HfTaC2 (hafnium tantalum carbide) (R-3m, #166)
functional: isotropic Eliashberg theory in r²SCAN
superconducting critical temperature Tc from the isotropic Eliashberg equations: 3.6 K

Sr2Al2O5 (Ima2), compare: mixture
functional: RPBE
electronic band gap from the Hammer–Hansen–Nørskov (RPBE) functional: 3.06 eV